Simulation summary

DFT (r2SCAN) run on RbNa2BO3 [No. 59], T/K = 300 finished: median mean free path of heat-carrying phonons = 7.8 nm, median v_g of heat-carrying phonons = 2.4 km s⁻¹, median τ_ph (heat carriers) = 3.6 ps